1. C16H19NO2S in P-1, #2: r2SCAN+rVV10 average Bader volume of C 10.3 Å³, average Bader volume of H 6.5 Å³, average Bader volume of O 17.7 Å³, average Bader volume of N 13.3 Å³, average Bader volume of S 5.8 Å³
2. TiVRuSn in F-43m, (110) surface, 11.1 Å film: DFT (r2SCAN) net magnetization 0.75 μ_B/atom
3. Ca2Rh2Sn in P4/mbm, #127: DFT (r2SCAN) shortest Rh–Rh distance 2.60 Å, first-neighbor distance r(Rh–Sn) 2.68 Å, first-neighbor distance r(Ca–Rh) 2.95 Å
4. Sc2Mg2Ag2AuZn in P-4m2, #115: DFT (r2SCAN) colour parameter L* 75, CIE a* 5, b* 9, C* value in CIELAB color space 11
5. GaAlN2 in Cm, #8, -0.75% (100) biaxial strain: DFT (LDA) harmonic average of the effective mass of holes over crystal directions 0.625 m₀
6. NiRu2Pt2 in I4/mmm, #139: DFT (r2SCAN) zz component of the Ni electric-field-gradient tensor in its principal axis system 4.35 ×10²¹ V/m², asymmetry parameter of the electric field gradient at Ni 0.00, magnitude of the Ni quadrupole coupling constant 17.0 MHz, max. NQR freq. (Ni) 8.51 MHz
7. Ba4Mn3TiO12 in R-3m, #166: r2SCAN+U highest phonon frequency ω_max 747 cm⁻¹, first moment of the normalized phonon density of states 332 cm⁻¹, Debye characteristic temperature from the first moment of the phonon spectrum 637 K, largest phonon band gap 24 cm⁻¹, E_ZPE 61.7 meV atom⁻¹, specific heat cv at 298 K 0.413 J/g·K
8. Zr2B2C in R-3m, #166: DFT (r2SCAN) mean atomic volume 11.4 Å3/atom
9. amorphous Sc2O3, interstitial Cu: hybrid DFT (HSE06) (remark: this method failed its lab check; a learned potential made the glass) σ of ε(+2/+1) − E_VBM over sites 0.56 eV, σ of ε(+1/0) − E_VBM over sites 0.25 eV, σ of ε(0/-1) − E_VBM over sites 0.17 eV, σ of ε(+1/-1) − E_VBM over sites 0.17 eV
10. Ir3Ga5 in P-4n2, #118: DFT (r2SCAN) Ir 5d electron count per atom (filled states) 8.0, EF-referenced center of mass of the occupied Ir 5d partial DOS -3.41 eV, Ga 4s electron count per atom (filled states) 1.1, EF-referenced center of mass of the occupied Ga 4s partial DOS -7.15 eV, Ga 4p electron count per atom (filled states) 2.0, EF-referenced center of mass of the occupied Ga 4p partial DOS -4.67 eV
11. Ti2MoZn in Fm-3m, #225: r2SCAN+SOC average DOS within approximately ±0.2 eV of the Fermi level 0.913 states/eV per atom, average Fermi velocity 3.162 10⁵ m/s
12. Ti5GaAl2 in I4/mmm, #139: DFT (r2SCAN) ħω_p (intraband, unscreened) 3.25 eV, minimum principal-axis bare plasma energy ħω_p,min 2.53 eV, lowest volume plasmon energy Ep 16.56 eV, quasi-static Q_LSPR (−ε1/ε2) at 633 nm 0.10, fraction of incident sunlight absorbed by an opaque specimen 41 %, luminous transmittance of a 10 nm thick film 25 %
13. amorphous Zn79In21 oxide: r2SCAN+rVV10 (remark: a learned potential made the glass) harmonic heat capacity at 500 K 0.517 J/g·K, harmonic heat capacity at 600 K 0.530 J/g·K
14. Ca8Si11 in Imm2: DFT (r2SCAN) ρλ along the worst axis 89.8 ×10⁻¹⁶ Ω m²
15. wurtzite-stannite Cu2HgSiS4: mBJ theoretical width of the largest electronic gap close to EF 0.932 eV, theoretical energy separation between the highest filled and lowest empty states 0.932 eV
16. palmierite-type Ba3Nb2O8, positive charge carriers (holes): r2SCAN+SOC Seebeck coefficient α for a doping density of 1e+18/cm³ at 300 K 764 μV K⁻¹, Seebeck coefficient α for a doping density of 1e+19/cm³ at 300 K 566 μV K⁻¹, Seebeck coefficient α for a doping density of 1e+20/cm³ at 300 K 370 μV K⁻¹, Seebeck coefficient α for a doping density of 1e+21/cm³ at 300 K 181 μV K⁻¹
17. Zn2Sn2SbP3 in C2, #5: hybrid DFT (HSE06) theoretical band gap Eg 1.02 eV
18. Cr2Mn3Al in P4/mmm, #123, +3% (001) biaxial strain: MACE-MPA-0 (machine-learned potential) lowest optical-branch frequency at the BZ center (negative for an imaginary mode) 114.4 cm⁻¹
19. Ba4Pd2Al3 in C2/m: DFT (r2SCAN) net magnetization 0.00 μ_B/atom
20. AlB12C2 in Cm: DFT (r2SCAN) band-gap shift per unit pressure -1.8 meV/GPa, theoretical dE_g/d ln V 0.42 eV, theoretical direct-gap volume deformation potential aV -0.04 eV, relative change in magnetic moment per unit volumetric strain, (dM/M)/(dV/V) 0.34, bulk modulus 230 GPa
21. Y2NiZn in P21/m: r2SCAN+rVV10 mean atomic volume 21.4 Å3/atom
22. Sn(PO4)F in Pnma, electrons: HSE06+SOC peak τ-scaled power factor σS²/τ at 300 K 3.0 ×10¹⁰ W/(m K² s), peak τ-scaled power factor σS²/τ at 600 K 8.3 ×10¹⁰ W/(m K² s), peak τ-scaled power factor σS²/τ at 900 K 15 ×10¹⁰ W/(m K² s)
23. Ag2ZnAlTe4 in I-4, #82, Sn-for-Al substitution (SnAl), 1 of 4 replaced: hybrid DFT (HSE06) substitutional energy 0.20 eV
24. chalcopyrite CuBSe2, B on the Se site (BSe), under the most favorable growth conditions for the defect: r2SCAN with HSE06 band edges (remark: further charges may be stable) formation energy ΔEf with the Fermi level at the center of the bandgap 1.98 eV